r2SCAN predicts that Heusler AlZrCo₂ has a cell volume V of 224.8 Å³ and a number of formula units Z of 4.

HSE06 predicts that WFe3Si2 (P4/mmm) has a volume of the unit cell of 65.20 Å³, a number of atoms in the cell of 6 and a volume per atom of 10.87 Å³.

PBE predicts that ordered Zr₀.₅Ti₀.₅Mo₂N₃ (P3̄m1, #164) has a volume of the unit cell of 125.2 Å³ and a number of atoms in the cell of 12.

r2SCAN+U gives IrFeCsO₆ (P312, #149) a cell volume V of 155.2 Å³ and a number of formula units Z of 1.

GFN1-xTB (tight binding) predicts that SnSi₄ (R3̄m, #166) has a volume of the conventional unit cell (hexagonal axes) of 710.5 Å³, a number of formula units Z of 6 and a volume per atom of 23.68 Å³.

r2SCAN predicts that LaGeAsO6 (P312) has a unit-cell volume (9 atoms) of 110.7 Å³.

PBEsol predicts that SnSi₂O₆ (C2, #5) has a volume of the conventional unit cell of 254.7 Å³, a number of atoms in the cell of 18 and a volume per atom of 14.15 Å³.

r2SCAN predicts that Ta₃SnS₆ (P6₃/mcm, #193) has a volume of the conventional unit cell (Z = 2) of 423.6 Å³ and a volume per atom of 21.18 Å³.

r2SCAN+D3(BJ) predicts that β-Hg₃K₂Ge₂S₈ has a cell volume V of 771.0 Å³ and a number of formula units Z of 2.

LAK gives Ca4Co (Pm-3m) a unit cell volume of 175.7 Å³, a number of formula units Z of 1 and a volume per atom of 35.14 Å³.

SevenNet-l3i5 (machine-learned potential) gives Pb2STe (P4/mmm) a cell volume V of 126.1 Å³ and a number of formula units Z of 1.

r2SCAN predicts that NaRbSe (P4/nmm, #129) has a conventional cell volume (Z = 2) of 185.7 Å³.

PBEsol gives Al (P4₁32, #213) a volume of the conventional unit cell (20 atoms) of 333.6 Å³.

r2SCAN gives Zn3Se2Te (Imm2) a cell volume of 295.0 Å³ and a number of formula units Z of 2.

rVV10 predicts that SiBi₄Se₇ (P3̄m1, #164) has a cell volume V (12 atoms) of 342.6 Å³.

PBEsol gives Cu₃RbSSe (P3m1, #156) a unit cell volume (6 atoms) of 151.3 Å³.

SCAN predicts that WZ InAs has a unit cell volume of 113.0 Å³ and a number of formula units Z of 2.

r2SCAN predicts that Co₃Fe₂Mn (P3̄m1, #164) has a volume of the unit cell of 69.00 Å³ and a number of atoms in the cell of 6.

r2SCAN predicts that PuNi3-type Ni₃Y has a unit-cell volume (hexagonal axes) of 508.3 Å³ and a number of formula units Z of 9.

PET-OMat-S (machine-learned potential) gives Hf2ZrPd4Ge2Si2 (Immm) a unit-cell volume (Z = 2) of 365.5 Å³ and a volume per atom of 16.61 Å³.

r2SCAN+rVV10 predicts that Sc₂GeSe₄ (Fd3̄m, #227) has a conventional cell volume (56 atoms) of 1425 Å³.

r2SCAN gives HfCr₄Te₅ (P6̄m2, #187) a conventional cell volume (Z = 1) of 238.0 Å³.

PBE predicts that Nb₃HfN₄ (Cm, #8) has a unit cell volume of 175.1 Å³ and a number of formula units Z of 2.

GFN1-xTB (tight binding) predicts that ordered Ge₀.₂₅Si₀.₇₅ (P4̄m2, #115) has a volume of the unit cell (4 atoms) of 90.20 Å³.